DFT results

Formula, Symmetry, System, Method, Remark, Result
Sc4RhAu3, Pmmm, -, DFT (r2SCAN), -, shear modulus 39.3 GPa; Young's modulus 107 GPa; Poisson ratio 0.36; density 9.70 g/cm³; hydrostatic bulk modulus 123 GPa; universal anisotropy index 0.53
MnTa2F12, P-1, -, r2SCAN+U+rVV10 and HSE06, -, electronic permittivity 2.22; ionic permittivity 3.65; refractive index 1.49; birefringence 0.009; reflectance below the gap 0.039; electronic polarisability 14.1 Å³ per formula unit
Th6Mg23, Fm-3m, -, DFT (r2SCAN), -, highest phonon frequency 322 cm-1; mean phonon frequency 169 cm-1; Debye temperature of the mean phonon frequency 324 K; widest phonon gap 19 cm-1; zero point energy 31.4 meV/atom; isochoric specific heat at 298 K 0.348 J/(g K)
Ac2GeCl2, P-3m1, -, r2SCAN+rVV10, -, distance to the next valence band 0.00 eV
AgPS3, C2/m, -, DFT (r2SCAN), -, energy above hull 6 meV/atom; cohesive energy 3.26 eV/atom; density 3.51 g/cm³
NdCo9Si2, I41/amd, -, DFT (r2SCAN), -, states at the Fermi level per eV per atom of its element (Nd 5d) 0.61; states at the Fermi level per eV per atom of its element (Co 3d) 0.67; states at the Fermi level per eV per atom of its element (Si 3p) 0.39
La2Mn3IrSi4, P-4m2, -, DFT (r2SCAN), -, log moment slope with log volume 0.70; hydrostatic bulk modulus 102 GPa
zircon-type ScVO4, I41/amd, "Cl on O's site, in the growth that favours it most", r2SCAN with HSE06 band edges, further charges may be stable, formation energy with Fermi level in mid gap 1.46 eV
GdZrAu2Ga2, P-6m2, -, DFT (r2SCAN), -, states at Fermi level with spin-orbit coupling 0.43 per eV per atom
Ca3Co2O7, Cmc21, -, r2SCAN+U, -, energy above hull 83 meV/atom; density 4.46 g/cm³
AlTe, P63/mmc, -, r2SCAN+rVV10, without LO-TO splitting, highest zone-center phonon 438 cm-1
cubic YZn(110)/tetragonal NbRu(101) interface, -, -, r2SCAN+rVV10, -, work of separation 3.28 J/m²; shortest distance across 2.73 Å; contact potential -0.83 eV
ZnTe, -, nickel on the zinc site, hybrid DFT (HSE06), -, zero phonon line (electron capture at charge 0) 1.29 eV; relaxation energy (electron capture at charge 0) 0.16 eV; mean phonon energy (electron capture at charge 0) 19 meV; lower bound on the Huang Rhys factor (electron capture at charge 0) 8.5; classical barrier to nonradiative capture (electron capture at charge 0) 1.96 eV; emission peak if radiative (electron capture at charge 0) 1.13 eV
scandium monosilicide/aluminum arsenide (110) stack, -, -, r2SCAN with HSE06 band edges, this method failed a lab check: a barrier's change between two contacts on one III–V crystal; this method failed a lab check: a barrier's change between two nitrides or other such compounds on Si or Ge, electron barrier 0.77 eV; hole barrier 1.23 eV
Mg3Ni6Si2, Im-3m, -, DFT (r2SCAN), -, volume 13.3 Å³/atom
AgNiSbS3, P212121, "nickel vacancy, growth conditions giving the lowest defect formation energy", r2SCAN with HSE06 band edges, further charges may be stable, formation energy with Fermi level in mid gap 1.26 eV
SrNi2Si, R-3m, -, r2SCAN with the coupling to phonons, -, Sommerfeld coefficient γ in r2SCAN 6.55 mJ/(mol K²)
Mn2FeAl, Pmm2, -, r2SCAN+SOC, -, magnetic anisotropy constant 1.00 MJ/m³; magnetic anisotropy energy 0.11 meV per magnetic atom
Li2Rh2GeO6, C2/m, -, DFT (r2SCAN), -, mean Bader basin volume (Li) 3.1 Å³; mean Bader basin volume (Rh) 11.9 Å³; mean Bader basin volume (Ge) 6.5 Å³; mean Bader basin volume (O) 12.3 Å³
A-La2O3, -, lanthanum vacancy adjacent to silicon on the lanthanum site, hybrid DFT (HSE06), the host may rearrange around Si_La–v_La(+1); Si_La–v_La can rearrange into a lower defect, transition level above valence band (+1/-2) 1.36 eV; transition level below conduction band (+1/-2) 3.94 eV
ordered MgTe0.8S0.2, I-4m2, -, hybrid DFT (HSE06), -, calculated band gap 3.06 eV
P6/mmm YSi2(10-11) on Fdd2 Au2O3(010), -, -, r2SCAN+rVV10, -, shortest distance across 1.63 Å; interface dipole -2.59 eV
Pb2O(CO3), P212121, negative charge carriers (e⁻), HSE06+SOC, -, highest power factor over relaxation time (300 K) 14 ×10¹⁰ W/(m K² s); highest power factor over relaxation time (600 K) 27 ×10¹⁰ W/(m K² s); highest power factor over relaxation time (900 K) 34 ×10¹⁰ W/(m K² s)
Hg3HfSe2Br6, P21/c, -, DFT (r2SCAN), -, calculated smallest direct gap 2.638 eV
LaScGe3, P63/mmc, -, DFT (r2SCAN), -, shear modulus 48.4 GPa; Young's modulus 121 GPa; Poisson ratio 0.25; density 5.99 g/cm³; hydrostatic bulk modulus 78.8 GPa; universal anisotropy index 0.13
SrMgIn2, Pnma, -, DFT (r2SCAN), "metallic, and in good metals electrons carry most of the heat", bulk over shear modulus 1.52; longitudinal sound speed 3.80 km/s; transverse sound speed 2.25 km/s; mean sound speed 2.50 km/s; Debye temperature 245 K; minimum lattice thermal conductivity 0.50 W/(m K)
Cu4Si, I4/m, -, DFT (r2SCAN), -, interband ε2 (3 eV) 12; interband ε2 (5 eV) 6.6
YSc2Mg3, P4/mmm, -, DFT (r2SCAN), -, magnetisation 0.023 T; spin polarisation at Fermi level 3 %
La4As2O4S5, P1, -, DFT (r2SCAN), signs depend on the cell's orientation, second-harmonic coefficient (d11) 14.7 pm/V; second-harmonic coefficient (d22) 7.69 pm/V; second-harmonic coefficient (d13) -5.04 pm/V; second-harmonic coefficient (d12) 3.19 pm/V; second-harmonic coefficient (d23) -2.61 pm/V; second-harmonic coefficient (d31) 2.59 pm/V
La2YbSe4, I-42d, -, r2SCAN+rVV10, -, "electrons per atom (filled shells, La 5d) 1.8; electrons per atom (filled shells, La 4f) 0.2; band centre from the valence band top (filled shells, La 4f) -2.94 eV; electrons per atom (filled shells, Yb 5d) 1.5; electrons per atom (filled shells, Yb 4f) 13.8; band centre from the valence band top (filled shells, Yb 4f) -0.07 eV"
InGa2, I4/mmm, -, SCAN, doubtful: it includes the strain energy of another functional's geometry, formation energy 0.12 eV/atom
Au2In2Bi, P-3m1, -, MS2, "doubtful: the k-mesh, or the interpolation on it, may be too coarse", density of states within about 0.2 eV of the Fermi level 0.408 states/eV per atom